DFT results

PBEsol predicts that TaCo6Ti5 [Cmmm] has a magnetic moment per atom of 0.42 μB/atom.

r2SCAN+rVV10 predicts that SrSn3I8 [R-3m, #166] has a ΔE_hull of 7 meV atom⁻¹, an E_coh per atom of 2.87 eV atom⁻¹, a theoretical density of 4.79 g cm⁻³ and a SOC-corrected formation energy of -0.851 eV atom⁻¹.

When Y2O3 (cubic, Ia-3) is measured, the Debye temperature is 465 K (single crystal). r²SCAN predicts that Gd2S3-type Y2O3 [Pnma, #62] has a maximum phonon frequency of 637 1/cm, a maximum ωLO(Γ) of 637 1/cm, an average phonon frequency of 310 1/cm, a θD (from mean phonon frequency) of 595 K, a maximum phonon gap width Δω_max of 0 1/cm and an E_ZPE of 57.7 meV atom⁻¹.

TASK predicts that chalcopyrite BeSiN2 has a computed TASK band gap indirectness (E_dir − Eg) of 0.00 eV.

r²SCAN gives NiPt(CN)6 [Fm-3m] a highest spin moment in any atom-centred sphere of 1.69 μ_B.

r2SCAN+D3(BJ) gives Rb2SrCd2S4 [C2/m, #12] (under biaxial strain of +2% in the (001) plane) a strain energy of 4.724 meV atom⁻¹ and an average in-plane normal stress (+ tensile, − compressive) of 1.301 GPa.

HSEsol gives a neutral hafnium vacancy (V(Hf)) in Hf2CSe [P6_3/mmc, #194] (simulation box of 32 atoms) a density of states N(E) averaged over approximately EF ± 0.4 eV of 0.178 states/eV per atom.

r²SCAN predicts that Hf2CoRh [P4/mmm, #123] has a K0 of 171 GPa.

r²SCAN gives TlBi3F10 [Fm-3m] a NN Bi–F separation of 2.28 Å and a NN Tl–F separation of 2.84 Å.

r2SCAN+rVV10 predicts that Sc2Mo [P4/nmm] has a heat of formation of 0.05 eV atom⁻¹.

r²SCAN predicts that Sr5Nb4O15 [P-3c1, #165] has a mean free path above which phonons carry half of the heat at 300 K (Boltzmann transport, r²SCAN) of 8.3 nm and a τ_4ph⁻¹/τ_tot⁻¹ for heat-carrying modes (r2SCAN-BTE, T = 300 K) of 16.1 %.

r2SCAN+U predicts that CoMn3O8 [P6_3mc, #186] (for T = 600 K) has a cubic anharmonic force as a percentage of the harmonic force at classical thermal displacements of 17, a 100 × τ_4ph⁻¹/τ_total⁻¹ for heat-carrying modes of 4 and a percentage contribution of tunneling to thermal conductivity of 4.